{"compound": "CuZn phase", "method": "r2SCAN meta-GGA", "volume change on forming from the elements [%]": -3.83, "heat of formation [kJ/mol]": -20.86, "energy above competing phases [kJ/mol]": -1.36, "Young's modulus [GPa]": 101.100, "bulk modulus [GPa]": 134.5, "shear modulus [GPa]": 36.8}
{"compound": "NiGa2Sb3", "space_group": "P3m1", "method": "PET-MAD, harmonic, on a structure that the potential relaxed and DFT didn't", "ratio of the lowest phonon gap's upper edge to its lower (1 if there is no gap) by a learned potential": 1.04, "zero-point energy by a learned potential [meV per atom]": 26.4, "vibrational entropy at 298 K by a learned potential [J/(mol K)]": 231.6}
{"compound": "LiScPtAl", "space_group": "F4̄3m", "method": "r2SCAN meta-GGA", "energy above hull [meV/atom]": 0.0, "cohesive energy [eV/atom]": 4.66, "states at Fermi level [per eV per atom]": 0.72, "unenhanced Sommerfeld coefficient [mJ/(mol K²)]": 6.80, "density [g/cm³]": 7.21, "formation energy with spin-orbit coupling [eV/atom]": -0.936}
{"compound": "Ta₃Ni₂", "space_group": "I4/mmm", "system": "(110) face, 4.5 Å thick film", "method": "PBEsol+DMFT", "electronic heat capacity coefficient γ [mJ/(mol K²)]": 16.935}
{"compound": "Ag3SeS", "space_group": "P-1", "method": "r2SCAN meta-GGA", "energy above hull [meV/atom]": 50, "cohesive energy [eV/atom]": 2.89, "states at Fermi level [per eV per atom]": 0.21, "unenhanced Sommerfeld coefficient [mJ/(mol K²)]": 2.45, "density [g/cm³]": 6.65}
{"compound": "rock-salt LiCl", "method": "r2SCAN meta-GGA", "vibrational entropy (50 K) [J/(mol K)]": 3.4, "vibrational entropy (100 K) [J/(mol K)]": 16.0, "vibrational entropy (200 K) [J/(mol K)]": 40.8, "vibrational entropy (298 K) [J/(mol K)]": 58.4, "vibrational entropy (600 K) [J/(mol K)]": 91.8, "vibrational entropy (1000 K) [J/(mol K)]": 117.0, "experimental value": "standard entropy = 59.33 J/(mol K) (298.15 K)"}
{"compound": "BiIn₃S₆", "space_group": "P2₁/m", "method": "r2SCAN+rVV10", "isochoric heat capacity (50 K) [J/(mol K)]": 78, "isochoric heat capacity (100 K) [J/(mol K)]": 148, "isochoric heat capacity (200 K) [J/(mol K)]": 212, "isochoric heat capacity (298 K) [J/(mol K)]": 231, "isochoric heat capacity (600 K) [J/(mol K)]": 245, "isochoric heat capacity (1000 K) [J/(mol K)]": 248}
{"compound": "Co₃Ni₅", "space_group": "Pmm2", "method": "PBEsol+DMFT", "electronic heat capacity coefficient γ [mJ/(mol K²)]": 147.28}
{"compound": "TaNb5", "space_group": "C2/m", "method": "PBEsol+DMFT", "electronic heat capacity coefficient γ [mJ/(mol K²)]": 22.992}
{"compound": "LiMoOsAl", "space_group": "F4̄3m", "system": "+1.2% (001) biaxial strain", "method": "PBEsol+DMFT", "electronic heat capacity coefficient γ [mJ/(mol K²)]": 0.904}
{"compound": "Zr₃Ta", "space_group": "Pmmn", "method": "r2SCAN meta-GGA", "energy above hull [meV/atom]": 126, "cohesive energy [eV/atom]": 6.13, "states at Fermi level [per eV per atom]": 0.86, "unenhanced Sommerfeld coefficient [mJ/(mol K²)]": 8.12, "density [g/cm³]": 8.67, "formation energy with spin-orbit coupling [eV/atom]": 0.122}
{"compound": "TiV₂Ni", "space_group": "P4mm", "method": "r2SCAN meta-GGA", "energy above hull [meV/atom]": 75, "cohesive energy [eV/atom]": 4.79, "states at Fermi level [per eV per atom]": 1.05, "unenhanced Sommerfeld coefficient [mJ/(mol K²)]": 9.84, "density [g/cm³]": 6.45}
{"compound": "Mg₃Pd₃In", "space_group": "R3̄m", "method": "r2SCAN meta-GGA", "energy above hull [meV/atom]": 32, "cohesive energy [eV/atom]": 3.45, "states at Fermi level [per eV per atom]": 0.39, "unenhanced Sommerfeld coefficient [mJ/(mol K²)]": 6.44, "density [g/cm³]": 6.63}
{"compound": "amorphous Fe₇₀B₂₄Co₆", "method": "r2SCAN meta-GGA", "remark": "a learned potential made the glass", "vibrational entropy at 300 K [k_B per atom]": 2.83, "zero-point energy [meV/atom]": 52.4}
{"compound": "Ta6Nb5", "space_group": "C2/m", "method": "r2SCAN meta-GGA", "energy above hull [meV/atom]": 5, "cohesive energy [eV/atom]": 7.26, "states at Fermi level [per eV per atom]": 1.27, "unenhanced Sommerfeld coefficient [mJ/(mol K²)]": 33.0, "density [g/cm³]": 12.97, "formation energy with spin-orbit coupling [eV/atom]": -0.004}
{"compound": "layered perovskite Sr₂RuO₄", "space_group": "I4/mmm", "system": "at 15 GPa", "method": "PBEsol+DMFT", "electronic heat capacity coefficient γ [mJ/(mol K²)]": 14.119, "experimental value": "Sr2RuO4 (K2NiF4-type, I4/mmm) at ambient pressure: Sommerfeld coefficient = 38.99 mJ/(mol K²) (specific heat)"}
{"compound": "K₈PuO₆", "space_group": "R3̄", "method": "r2SCAN+rVV10", "energy above hull [meV/atom]": 18, "cohesive energy [eV/atom]": 3.63, "states at Fermi level [per eV per atom]": 0.10, "unenhanced Sommerfeld coefficient [mJ/(mol K²)]": 3.5, "density [g/cm³]": 2.96, "formation energy with spin-orbit coupling [eV/atom]": -1.779}
{"compound": "Pt₃Zn", "space_group": "I4/mmm", "method": "r2SCAN meta-GGA", "energy above hull [meV/atom]": 0.0, "cohesive energy [eV/atom]": 4.99, "states at Fermi level [per eV per atom]": 0.69, "unenhanced Sommerfeld coefficient [mJ/(mol K²)]": 6.52, "density [g/cm³]": 18.26, "formation energy with spin-orbit coupling [eV/atom]": -0.338}
{"compound": "amorphous C₀.₅H₀.₅ (ρ = 1.738 g/cm³)", "method": "r2SCAN+rVV10", "remark": "a learned potential made the glass", "vibrational entropy at 300 K [k_B per atom]": 0.634, "zero-point energy [meV/atom]": 240}
{"compound": "Ni2AlSi", "space_group": "P4/mmm", "method": "r2SCAN meta-GGA", "energy above hull [meV/atom]": 49, "cohesive energy [eV/atom]": 4.93, "states at Fermi level [per eV per atom]": 0.23, "unenhanced Sommerfeld coefficient [mJ/(mol K²)]": 2.16, "density [g/cm³]": 6.35}
{"compound": "NbZrB2", "space_group": "Amm2", "method": "PBEsol+DMFT", "remark": "doubtful: differences from other cells or methods may come from unequal k-meshes, smearings or other settings", "electronic heat capacity coefficient γ [mJ/(mol K²)]": 3.676}
{"compound": "TiMoCo3Pt3", "space_group": "P-4m2", "system": "on the lattice of TiMoCo3Al3", "method": "PBEsol+DMFT", "electronic heat capacity coefficient γ [mJ/(mol K²)]": 40.016}
{"compound": "Pd₂PtZn", "space_group": "P4/mmm", "method": "r2SCAN meta-GGA", "energy above hull [meV/atom]": 44, "cohesive energy [eV/atom]": 4.17, "states at Fermi level [per eV per atom]": 1.01, "unenhanced Sommerfeld coefficient [mJ/(mol K²)]": 9.56, "density [g/cm³]": 13.46, "formation energy with spin-orbit coupling [eV/atom]": -0.326}
{"compound": "Ca₂YAgSe₄", "space_group": "P2/m", "method": "r2SCAN+rVV10", "vibrational entropy (50 K) [J/(mol K)]": 50.4, "vibrational entropy (100 K) [J/(mol K)]": 129.6, "vibrational entropy (200 K) [J/(mol K)]": 245.6, "vibrational entropy (298 K) [J/(mol K)]": 320.8, "vibrational entropy (600 K) [J/(mol K)]": 457.6, "vibrational entropy (1000 K) [J/(mol K)]": 558.4}
{"compound": "Y₂MgBi", "space_group": "P4/mmm", "method": "r2SCAN+rVV10", "energy above hull [meV/atom]": 80, "cohesive energy [eV/atom]": 3.81, "states at Fermi level [per eV per atom]": 0.15, "unenhanced Sommerfeld coefficient [mJ/(mol K²)]": 1.48, "density [g/cm³]": 6.22, "formation energy with spin-orbit coupling [eV/atom]": -0.528}
{"compound": "Rb₂ThF₆", "space_group": "P6̄2m", "method": "r2SCAN meta-GGA", "isochoric heat capacity (50 K) [J/(mol K)]": 59.4, "isochoric heat capacity (100 K) [J/(mol K)]": 122.4, "isochoric heat capacity (200 K) [J/(mol K)]": 183.6, "isochoric heat capacity (298 K) [J/(mol K)]": 203.4, "isochoric heat capacity (600 K) [J/(mol K)]": 218.7, "isochoric heat capacity (1000 K) [J/(mol K)]": 222.3}
{"compound": "CaPdSi", "space_group": "Pnma", "method": "r2SCAN meta-GGA", "energy above hull [meV/atom]": 57, "cohesive energy [eV/atom]": 4.39, "states at Fermi level [per eV per atom]": 0.48, "unenhanced Sommerfeld coefficient [mJ/(mol K²)]": 3.42, "density [g/cm³]": 5.10}
{"compound": "Sr₃Ag₇Sb₄", "space_group": "C2/m", "method": "r2SCAN meta-GGA", "energy above hull [meV/atom]": 62, "cohesive energy [eV/atom]": 3.05, "states at Fermi level [per eV per atom]": 0.13, "unenhanced Sommerfeld coefficient [mJ/(mol K²)]": 4.2, "density [g/cm³]": 7.32, "formation energy with spin-orbit coupling [eV/atom]": -0.502}
{"compound": "FePd₄PtP", "space_group": "P4/mmm", "method": "r2SCAN meta-GGA", "energy above hull [meV/atom]": 2, "cohesive energy [eV/atom]": 4.71, "states at Fermi level [per eV per atom]": 0.27, "unenhanced Sommerfeld coefficient [mJ/(mol K²)]": 4.41, "density [g/cm³]": 11.41, "formation energy with spin-orbit coupling [eV/atom]": -0.391}
{"compound": "ScHfMo₄", "space_group": "F4̄3m", "method": "PBEsol+DMFT", "electronic heat capacity coefficient γ [mJ/(mol K²)]": 11.922}
{"compound": "Ba₃Y₂Cu₂PtO₁₀", "space_group": "C2/m", "method": "r2SCAN meta-GGA", "vibrational entropy (50 K) [J/(mol K)]": 36, "vibrational entropy (100 K) [J/(mol K)]": 124, "vibrational entropy (200 K) [J/(mol K)]": 297, "vibrational entropy (298 K) [J/(mol K)]": 434, "vibrational entropy (600 K) [J/(mol K)]": 716, "vibrational entropy (1000 K) [J/(mol K)]": 940}
{"compound": "Cu₂HgSnTeS₃", "space_group": "Cm", "method": "r2SCAN meta-GGA", "isochoric heat capacity (50 K) [J/(mol K)]": 76.0, "isochoric heat capacity (100 K) [J/(mol K)]": 131.2, "isochoric heat capacity (200 K) [J/(mol K)]": 175.2, "isochoric heat capacity (298 K) [J/(mol K)]": 187.2, "isochoric heat capacity (600 K) [J/(mol K)]": 196.8, "isochoric heat capacity (1000 K) [J/(mol K)]": 198.4}